Calculated properties

According to r2SCAN, intermetallic La2Tl in P6_3/mmc has a unit-cell volume (6 atoms) of 196.4 Å³ and a volume per atom of 32.74 Å³.
According to sX-LDA, HfSi3C4 in Amm2 has a unit-cell volume (16 atoms) of 181.3 Å³.
At the PBEsol level, intermetallic Pt3CuAl6 in P3m1 shows a unit-cell volume of 156.2 Å³ and a number of atoms in the cell of 10.
At the r2SCAN level, 1:2 ordered perovskite barium magnesium tantalum oxide shows a unit-cell volume of 207.0 Å³ and a number of formula units Z of 1.
According to r²SCAN+SOC, MoRuRhSi (molybdenum ruthenium rhodium silicide) in I4/mmm has a unit-cell volume (16 atoms) of 215.0 Å³ and a volume per atom of 13.44 Å³.
According to r2SCAN, Cs2AgSrF6 in I4/mmm has a unit-cell volume of 390.8 Å³ and a number of atoms in the cell of 20.
At the vdW-DF3-opt1 level, NaNCO in R-3 shows a unit-cell volume (hexagonal axes) of 1263 Å³ and a number of formula units Z of 18.
According to PET-OMat-S+D3(BJ) (machine-learned potential), ordered InSe0.5S0.5 in P-6m2 has a unit-cell volume of 222.3 Å³ and a number of atoms in the cell of 8.
At the PBE level, KZnLaH6 (potassium zinc lanthanum hydride) in P3m1 shows a unit-cell volume of 103.7 Å³ and a number of atoms in the cell of 9.
At the PBE level, technetium(IV) oxide in Fm-3m shows a unit-cell volume (12 atoms) of 116.1 Å³ and a volume per atom of 9.676 Å³.
According to r2SCAN, Cu4Nb3WO12 (copper niobium tungsten oxide) in Cm has a unit-cell volume of 576.0 Å³, a number of atoms in the cell of 40 and a volume per atom of 14.40 Å³.
At the PBEsol level, intermetallic NaMgNdHg in F-43m (remark: not the ground state) shows a unit-cell volume (16 atoms) of 417.6 Å³.